First-principles data

At the r2SCAN+rVV10 level, tetragonal Bi2Sr3BaO (space group I4mm, tetragonal) shows a vibrational Helmholtz free energy at 50 K of 21 meV per atom, a vibrational Helmholtz free energy at 100 K of 14 meV per atom, a vibrational Helmholtz free energy at 200 K of -15 meV per atom, a vibrational Helmholtz free energy at 298 K of -54 meV per atom, a vibrational Helmholtz free energy at 600 K of -220 meV per atom and a vibrational Helmholtz free energy at 1000 K of -500 meV per atom. At the r2SCAN+rVV10 level, MgGa2SnAs4 (space group I-42m) shows a vibrational Helmholtz free energy at 50 K of 32 meV per atom, a vibrational Helmholtz free energy at 100 K of 28 meV per atom, a vibrational Helmholtz free energy at 200 K of 9 meV per atom, a vibrational Helmholtz free energy at 298 K of -21 meV per atom, a vibrational Helmholtz free energy at 600 K of -154 meV per atom and a vibrational Helmholtz free energy at 1000 K of -391 meV per atom. According to r2SCAN+rVV10, monoclinic BiGeTe3 (space group C2/m, monoclinic) has a vibrational Helmholtz free energy at 50 K of 14 meV per atom, a vibrational Helmholtz free energy at 100 K of 5 meV per atom, a vibrational Helmholtz free energy at 200 K of -29 meV per atom, a vibrational Helmholtz free energy at 298 K of -75 meV per atom, a vibrational Helmholtz free energy at 600 K of -261 meV per atom and a vibrational Helmholtz free energy at 1000 K of -567 meV per atom. According to r²SCAN, Sr3TeO6 (space group P21/c) has a vibrational Helmholtz free energy at 50 K of 58 meV per atom, a vibrational Helmholtz free energy at 100 K of 56 meV per atom, a vibrational Helmholtz free energy at 200 K of 44 meV per atom, a vibrational Helmholtz free energy at 298 K of 23 meV per atom, a vibrational Helmholtz free energy at 600 K of -76 meV per atom and a vibrational Helmholtz free energy at 1000 K of -264 meV per atom. At the r²SCAN level, BaY2MnS5 (space group I4/mcm) shows a vibrational Helmholtz free energy at 50 K of 32 meV per atom, a vibrational Helmholtz free energy at 100 K of 28 meV per atom, a vibrational Helmholtz free energy at 200 K of 8 meV per atom, a vibrational Helmholtz free energy at 298 K of -22 meV per atom, a vibrational Helmholtz free energy at 600 K of -157 meV per atom and a vibrational Helmholtz free energy at 1000 K of -395 meV per atom. According to r²SCAN, orthorhombic LaAsS (space group Pnma, orthorhombic) has a vibrational Helmholtz free energy at 50 K of 29 meV per atom, a vibrational Helmholtz free energy at 100 K of 25 meV per atom, a vibrational Helmholtz free energy at 200 K of 6 meV per atom, a vibrational Helmholtz free energy at 298 K of -24 meV per atom, a vibrational Helmholtz free energy at 600 K of -161 meV per atom and a vibrational Helmholtz free energy at 1000 K of -401 meV per atom. At the r2SCAN+rVV10 level, monoclinic BiZnSr2P (space group P2_1/m, monoclinic) shows a vibrational Helmholtz free energy at 50 K of 23 meV per atom, a vibrational Helmholtz free energy at 100 K of 17 meV per atom, a vibrational Helmholtz free energy at 200 K of -10 meV per atom, a vibrational Helmholtz free energy at 298 K of -48 meV per atom, a vibrational Helmholtz free energy at 600 K of -207 meV per atom and a vibrational Helmholtz free energy at 1000 K of -478 meV per atom. According to r2SCAN+U, RbMnF4 (space group P21/c) has a vibrational Helmholtz free energy at 50 K of 46 meV per atom, a vibrational Helmholtz free energy at 100 K of 42 meV per atom, a vibrational Helmholtz free energy at 200 K of 26 meV per atom, a vibrational Helmholtz free energy at 298 K of 1 meV per atom, a vibrational Helmholtz free energy at 600 K of -117 meV per atom and a vibrational Helmholtz free energy at 1000 K of -331 meV per atom. At the r2SCAN+rVV10 level, monoclinic CdBiO2Cl (space group P2_1/m, monoclinic) shows a vibrational Helmholtz free energy at 50 K of 43 meV per atom, a vibrational Helmholtz free energy at 100 K of 39 meV per atom, a vibrational Helmholtz free energy at 200 K of 21 meV per atom, a vibrational Helmholtz free energy at 298 K of -6 meV per atom, a vibrational Helmholtz free energy at 600 K of -130 meV per atom and a vibrational Helmholtz free energy at 1000 K of -351 meV per atom. According to r2SCAN+U, monoclinic NiCrO4·H2O (space group C2/c, monoclinic) has a vibrational Helmholtz free energy at 50 K of 130 meV per atom, a vibrational Helmholtz free energy at 100 K of 129 meV per atom, a vibrational Helmholtz free energy at 200 K of 121 meV per atom, a vibrational Helmholtz free energy at 298 K of 108 meV per atom, a vibrational Helmholtz free energy at 600 K of 38 meV per atom and a vibrational Helmholtz free energy at 1000 K of -102 meV per atom. At the r²SCAN level, tetragonal AuMn2 (space group I4/mmm, tetragonal) shows a vibrational Helmholtz free energy at 50 K of 27 meV per atom, a vibrational Helmholtz free energy at 100 K of 23 meV per atom, a vibrational Helmholtz free energy at 200 K of 2 meV per atom, a vibrational Helmholtz free energy at 298 K of -30 meV per atom, a vibrational Helmholtz free energy at 600 K of -172 meV per atom and a vibrational Helmholtz free energy at 1000 K of -420 meV per atom. According to r²SCAN, Zn4OS3 (space group P-43m) has a vibrational Helmholtz free energy at 50 K of 43 meV per atom, a vibrational Helmholtz free energy at 100 K of 40 meV per atom, a vibrational Helmholtz free energy at 200 K of 25 meV per atom, a vibrational Helmholtz free energy at 298 K of 1 meV per atom, a vibrational Helmholtz free energy at 600 K of -114 meV per atom and a vibrational Helmholtz free energy at 1000 K of -325 meV per atom.